Within r2SCAN, Na_Al (site 2 of 3) in orthorhombic FeAl6 [Cmcm, #63] (1 of 24 replaced) (remark: doubtful: the result may have an error that comes from the set-up or the analysis) is found to have a doped-site bond distance d_avg, averaged over the 11 nearest neighbours of 2.827 Å.